DFT results

DFT-HSE06 predicts that Ba3PaZr2O9 (space group P-3m1) has a calculated least direct gap of 1.02 eV.
DFT-r2SCAN gives Ca3LaAlAs4 (space group Pbam) a calculated least direct gap of 0.70 eV.
DFT-HSE06 predicts that praseodymium(III) bromide (PrBr3) (space group P6_3/m) (remark: 4f levels left out) has a calculated least direct gap of 4.50 eV.
DFT-HSE06 predicts that Ra2CmF8 (space group C2/m) has a calculated least direct gap of 2.14 eV and a calculated band gap with spin-orbit coupling of 1.97 eV.
DFT-HSE06 gives C13H14N2O6S (space group P-1) a calculated least direct gap of 4.40 eV and a calculated band gap with spin-orbit coupling of 4.35 eV.
DFT-HSE06 predicts that silver orthosilicate (Ag4SiO4) (space group P4_2/n) has a calculated least direct gap of 2.41 eV and a calculated band gap with spin-orbit coupling of 1.85 eV.
G₀W₀@PBE gives CsCl-type CsI (space group Pm-3m) (on the r2SCAN+rVV10 structure) a calculated least direct gap of 6.09 eV. In experiments on it, the band gap is 6.3 eV (B2 (CsCl-type)).
DFT-HSE06 gives RbCoRuCl6 (space group C2) a calculated least direct gap of 2.11 eV.
DFT-r2SCAN gives Pr4NS3Cl3 (space group P63mc) (remark: 4f levels left out) a calculated least direct gap of 3.42 eV.
DFT-HSE06 gives Mn3O2F4 (space group P-1) a calculated least direct gap of 1.51 eV.
DFT-HSE06 predicts that C10H30N4NiO6 (space group P-1) has a calculated least direct gap of 5.14 eV.
DFT-HSE06 gives CaSnTeO6 (space group P312) a calculated least direct gap of 4.94 eV, a calculated band gap with spin-orbit coupling of 4.70 eV, a density of 5.24 g/cm³ and an energy above competing phases of -22 meV/atom.